compound & space group & functional & Néel temperature excluding 4f moments [K] & TMF (4f moments excluded) [K] & θCW without 4f moments [K] & energy span of the magnon dispersion [meV] & maximum spin-wave velocity [km/s] \\
\hline
Ba2Sm2Fe4O11 & Cmmm, No. 65 & r²SCAN & 754 & 1090 & -1060 & 140 & 48 \\